First-principles data

Calculations on orthorhombic La2MgFe2 [Cmmm] with r²SCAN (remark: metallic, and in good metals electrons carry most of the heat) yield a ratio of bulk to shear moduli (K/G) of 1.79, a longitudinal elastic wave velocity (vl) of 3.63 km s⁻¹, a vt of 2.05 km s⁻¹, an average elastic wave velocity vm of 2.28 km s⁻¹, a TD of 232 K and a lower limit of lattice thermal conductivity of 0.50 W m-1 K-1.

With r²SCAN, we obtain for hexagonal Ta2FeGa3 [P6_3/mmc] a modulus of elasticity in shear of 106 GPa, a modulus of elasticity in tension of 266 GPa, a Poisson's ratio σ of 0.25, a ρ_calc of 11.9 g/cm^3, a B of 180 GPa and an elastic anisotropy index Aᵁ of 0.02.

Calculations on YCo9Zn2 [P4/mbm] with r²SCAN yield a mean atomic volume of 12.7 Å3/atom.

Calculations on Sr2Ag3Zn4Ga [P-4m2] with r²SCAN yield a NN Ag–Zn separation of 2.61 Å, a NN Zn–Ga separation of 2.61 Å and a NN Sr–Zn separation of 3.41 Å.

Calculations on VW2Se4S2 [P3m1] with r2SCAN+rVV10 yield a n(V 3d) per atom summed over filled states of 3.7, a centroid of the occupied V 3d PDOS (EF = 0) of -2.81 eV, a n(W 5d) per atom summed over filled states of 5.0, a centroid of the occupied W 5d PDOS (EF = 0) of -2.95 eV, a n(Se 4p) per atom summed over filled states of 4.2 and a centroid of the occupied Se 4p PDOS (EF = 0) of -3.49 eV.

Calculations on YMgGa2 [P4/mmm] with r²SCAN yield an unscreened Drude plasma frequency ħω_p of 5.51 eV, a minimum Drude plasma frequency over polarization directions of 5.44 eV, a lowest plasmon energy of 13.83 eV, a quasi-static Q_LSPR (−ε1/ε2) at 633 nm of 0.28, an opaque-surface solar absorptance α_sol of 35 % and a visible light transmittance of a 10 nm film of 14 %.

Calculations on HfZr3Cu4 [Cm] with r²SCAN yield a D(EF) with spin-orbit interaction of 0.86 per eV per atom and a cohesive energy with SOC of 4.94 eV atom⁻¹.

With r²SCAN, we obtain for orthorhombic Sr3Pt3Zn8 [Immm] a ratio of absorption cross-section to particle volume for a small sphere suspended in water at wavelengths of 400 to 700 nm of 25 μm²/μm³ and a ratio of absorption cross-section to particle volume for a small sphere suspended in water at wavelengths of 700 to 1350 nm of 5.7 μm²/μm³.

Calculations on c-BN (100)/monoclinic HfZrO4 (001) [ferroelectric hafnia (100)] with r2SCAN+rVV10 yield a work of interfacial separation of 4.86 J m⁻², a d_min (film–substrate) of 1.53 Å and an interface dipole (ID) of 3.38 eV.

Calculations on amorphous Al0.7Y0.3O1.5 on monolayer MoTe2 with r2SCAN with hybrid band edges (remark: a learned potential made the glass; this method failed its lab check) yield a ΔEc (Al0.7Y0.3O1.5 minus MoTe2) of 2.07 eV and a ΔEv (barrier for holes from MoTe2 into Al0.7Y0.3O1.5) of 3.133 eV.

With r²SCAN, we obtain for amorphous silicon aluminum yttrium oxynitride (Si0.6Al0.32Y0.08O1.543N0.171) (remark: a learned potential made the glass) an energy of formation (E_form) of -2.826 eV atom⁻¹.

With Boltzmann equation in the hybrid HSE06, we obtain for orthorhombic iron orthosilicate [Pnma] (remark: without scattering by spins, k-mesh untested) a max/min LTC anisotropy at 300 K (DFT-HSE06 + BTE) of 2.47, a min. principal κL (300 K, BTE, HSE06) of 2.01 W m-1 K-1, an average κL at 300 K (HSE06, BTE) of 3.80 W m-1 K-1 and an average lattice thermal conductivity at 300 K for a grain size of 20 nm (HSE06) of 2.37 W m-1 K-1. In the lab, Fe2SiO4 (Pnma) shows a thermal conductivity of 3.5 W/(m K) (fayalite, 298 K, average of literature measurements, mostly 20-35 C).